compound	space group	functional	result
Pb2HgSnS4	Pmm2	hybrid DFT (HSE06)	volume of the unit cell 198.6 Å³; number of atoms in the cell 8
orthorhombic RuSc3C4	Immm, No. 71	PET-OMat-S (machine-learned potential)	cell volume V (16 atoms) 186.3 Å³
tetragonal TiTaSi	I4/mmm, No. 139	DFT-PBEsol	cell volume 183.5 Å³; number of atoms in the cell 12
rhombohedral ZnPd4Sc2Y	R-3m, No. 166	DFT-PBEsol	unit cell volume (hexagonal axes) 419.3 Å³; number of formula units Z 3; volume per atom 17.47 Å³
triclinic V2Ca2O7	P-1, No. 2	DFT (r2SCAN)	unit cell volume 289.1 Å³; number of atoms in the cell 22
trigonal Ga2Rb2Sb2O7	P-3m1, No. 164	DFT (r2SCAN)	unit cell volume 247.8 Å³; number of formula units Z 1; volume per atom 19.06 Å³
trigonal Al4In2N3P3	P3m1, No. 156	DFT (LDA)	volume of the unit cell (Z = 1) 197.8 Å³
TaO(PO4)	P4/n	DFT (r2SCAN)	volume of the unit cell 166.2 Å³; number of formula units Z 2
Hf4Te3Se	I4mm	r2SCAN+D3(BJ)	unit-cell volume (16 atoms) 378.9 Å³
tetragonal YLu7N4Bi4	I-42m, No. 121	DFT (r2SCAN)	conventional cell volume 708.7 Å³; number of formula units Z 2
ScZrSnC	P63mc	DFT-PBEsol	unit-cell volume 141.1 Å³; number of formula units Z 2
trigonal W2VCN2	P3m1, No. 156	PET-MAD-S 1.6 (machine-learned potential)	unit-cell volume (6 atoms) 58.89 Å³
cubic SnRuK2H6	Fm-3m, No. 225	DFT (r2SCAN)	unit cell volume 505.2 Å³; number of formula units Z 4; volume per atom 12.63 Å³
trigonal Re2TaS5Se	P3m1, No. 156	BEEF-vdW	volume of the unit cell 180.5 Å³; number of formula units Z 1; volume per atom 20.06 Å³
monoclinic CdCaF2Cl2	P2/m, No. 10	rVV10	cell volume V 239.3 Å³; number of atoms in the cell 12
MgZnSnO4	Imma	r2SCAN+rVV10	volume of the unit cell 318.1 Å³; number of atoms in the cell 28
monoclinic Mo2BaO6	C2/m, No. 12	DFT-PBEsol	conventional cell volume (18 atoms) 266.5 Å³
Be2V2O7	P-1	r2SCAN+rVV10	unit cell volume 203.1 Å³; number of atoms in the cell 22
tetragonal Sn3ZnSr	I4mm, No. 107	rev-vdW-DF2	unit-cell volume (Z = 2) 290.3 Å³
trigonal Si5C	P3m1, No. 156	MACE-MPA-0 (machine-learned potential)	unit-cell volume 102.3 Å³; number of atoms in the cell 6; volume per atom 17.04 Å³
triclinic Sn3Ga3Au2CuZr3	P-1, No. 2	DFT-PBEsol	volume of the conventional unit cell 220.5 Å³; number of formula units Z 1
tetragonal Cu2CaSrO4	I4/mmm, No. 139	DFT (r2SCAN)	unit cell volume (16 atoms) 200.3 Å³
Mg2GeO4	Fddd	MACE-MPA-0+D3(BJ) (machine-learned potential)	volume of the unit cell (56 atoms) 627.2 Å³
orthorhombic CdMg5S3Se3	Pmm2, No. 25	DFT (LDA)	unit cell volume 229.3 Å³; number of formula units Z 1
orthorhombic AlIn2As2Sb	Imm2, No. 44	DFT (LDA)	cell volume 332.9 Å³; number of atoms in the cell 12
orthorhombic AuS2Cl	C2221, No. 20	r2SCAN+D3(BJ)	volume of the conventional unit cell 387.6 Å³; number of atoms in the cell 16
monoclinic BiPb2PS6	C2/m, No. 12	PET-OMat-S (machine-learned potential)	unit cell volume (20 atoms) 472.7 Å³
Mo3Mn3Ir3SiGe2	Imm2	MACE-MPA-0 (machine-learned potential)	conventional cell volume (24 atoms) 334.9 Å³
monoclinic Sb3S4Cl	C2/m, No. 12	hybrid DFT (HSE06)	cell volume (Z = 4) 947.2 Å³; volume per atom 29.60 Å³
trigonal Hf3Te7	P-3, No. 147	rev-vdW-DF2	unit cell volume 608.6 Å³; number of atoms in the cell 20
monoclinic C12H6F6N2O	C2/c, No. 15	r2SCAN+rVV10	volume of the conventional unit cell (Z = 4) 1131 Å³; volume per atom 10.47 Å³
perovskite MgKF3	Pm-3m, No. 221	BEEF-vdW	volume of the unit cell 68.85 Å³; number of formula units Z 1